Task: estimate the r2SCAN+rVV10 result for MgInAsTe (P3m1).
Answer: total magnetic moment 0.00 μB per formula unit